{"compound": "Co(BF4)F3", "space_group": "Cmm2", "method": "r²SCAN+U", "unit cell volume [Å³]": 260.6, "number of formula units Z": 2, "volume per atom [Å³]": 14.48}
{"compound": "BaZrNbSe5", "space_group": "P-1", "method": "r²SCAN+rVV10", "cell volume [Å³]": 1679, "number of atoms in the cell": 64, "volume per atom [Å³]": 26.23}
{"compound": "Sr2CdGe2OS6", "space_group": "P-421m", "method": "r²SCAN0", "cell volume [Å³]": 578.4, "number of formula units Z": 2}
{"compound": "Ca4Sn2TeSe5", "space_group": "C2/m", "method": "PBEsol", "remark": "doubtful: it relaxed to a cell whose proportions differ from the given one's by over 8%", "volume of the unit cell [Å³]": 645.9, "number of formula units Z": 2}
{"compound": "Cu2CdSiSe2Te2", "space_group": "Fmm2", "method": "HSE06", "unit cell volume (Z = 4) [Å³]": 812.5, "volume per atom [Å³]": 25.39}
{"compound": "TiPtGa", "space_group": "P63/mmc", "method": "MACE-MPA-0 (machine-learned potential)", "unit cell volume (6 atoms) [Å³]": 91.85}
{"compound": "CuZnAl2GeSi2BN8", "space_group": "Pc", "method": "HSE06", "volume of the conventional unit cell [Å³]": 309.4, "number of atoms in the cell": 32}
{"compound": "CrSi", "space_group": "P213", "method": "MACE-MPA-0 (a learned potential that was trained on PBE), at its own relaxed structure and not DFT's", "cell volume (8 atoms) [Å³]": 100.2}
{"compound": "RbKCrF6", "space_group": "P63mc", "method": "PBE+U", "cell volume (18 atoms) [Å³]": 302.8}
{"compound": "La3AgGeS7", "space_group": "P63", "method": "r²SCANh", "volume of the unit cell [Å³]": 559.9, "number of formula units Z": 2}
{"compound": "Mn6NiGaN2", "space_group": "Fm-3m", "method": "r2SCAN", "volume of the conventional unit cell (Z = 4) [Å³]": 483.6}
{"compound": "Sn3O4", "space_group": "P42/mbc", "method": "HSEsol", "volume of the conventional unit cell (Z = 4) [Å³]": 454.7}
{"compound": "HfZrMoS6", "space_group": "P312", "method": "SCAN+rVV10", "volume of the conventional unit cell [Å³]": 184.5, "number of formula units Z": 1}
{"compound": "FeScRuO5", "space_group": "I4/mmm", "method": "r²SCAN+U", "volume of the conventional unit cell (32 atoms) [Å³]": 404.5}
{"compound": "ScInS2", "space_group": "R-3m", "method": "PET-MAD-S 1.6 (machine-learned potential)", "unit cell volume (hexagonal axes) [Å³]": 275.2, "number of formula units Z": 3, "volume per atom [Å³]": 22.93}
{"compound": "SrPo", "space_group": "Fm-3m", "method": "r²SCAN+D3(BJ)-ATM", "unit cell volume (8 atoms) [Å³]": 317.0, "volume per atom [Å³]": 39.62}
{"compound": "cubic Y2O3", "method": "vdW-DF3-opt2", "conventional cell volume [Å³]": 1190, "number of formula units Z": 16, "volume per atom [Å³]": 14.87}
{"compound": "MgCuPdZn", "space_group": "F-43m", "method": "rSCAN", "volume of the unit cell (Z = 4) [Å³]": 228.2}
{"compound": "Te3MoO12", "space_group": "R-3", "method": "PBE", "volume of the conventional unit cell (hexagonal axes, 48 atoms) [Å³]": 612.0, "volume per atom [Å³]": 12.75}
{"compound": "LiAg2F4", "space_group": "Fddd", "method": "r2SCAN", "unit cell volume (Z = 8) [Å³]": 746.5}
{"compound": "AgAlO2", "space_group": "P63/mmc", "method": "HSE06", "volume of the unit cell (8 atoms) [Å³]": 88.30}
{"compound": "Bi2TeO6", "space_group": "P212121", "method": "r2SCAN", "unit cell volume [Å³]": 544.3, "number of atoms in the cell": 36, "volume per atom [Å³]": 15.12}
{"compound": "langasite-type Ca3Ga3Si2TaO14", "method": "HSE06", "conventional cell volume [Å³]": 285.2, "number of formula units Z": 1}
{"compound": "NbWCo2", "space_group": "P-3", "method": "r2SCAN", "volume of the conventional unit cell (Z = 20) [Å³]": 1130}
{"compound": "cubic BaSnO3", "method": "HSE06", "unit cell volume [Å³]": 70.01, "number of atoms in the cell": 5}
{"compound": "SrCaHf2O6", "space_group": "P4/mmm", "method": "PBEsol", "unit-cell volume [Å³]": 136.3, "number of formula units Z": 1, "volume per atom [Å³]": 13.63}
{"compound": "Cd2La3YO8", "space_group": "Amm2", "method": "LDA", "conventional cell volume [Å³]": 415.2, "number of atoms in the cell": 28, "volume per atom [Å³]": 14.83}
{"compound": "CaHfGe2O7", "space_group": "C2", "method": "r2SCAN", "unit-cell volume (Z = 2) [Å³]": 292.6}
{"compound": "Ra2CeS4", "space_group": "Pbam", "method": "r²SCAN+rVV10", "conventional cell volume (Z = 2) [Å³]": 437.8}
{"compound": "NaLa2TaO6", "space_group": "P21/c", "method": "r2SCAN", "conventional cell volume (Z = 2) [Å³]": 277.3}
{"compound": "SrFe4C3", "space_group": "P4/mmm", "method": "PBEsol", "unit cell volume [Å³]": 88.08, "number of atoms in the cell": 8}
{"compound": "A15 V3Pt", "space_group": "Pm-3n", "method": "HSE03", "conventional cell volume (8 atoms) [Å³]": 108.3}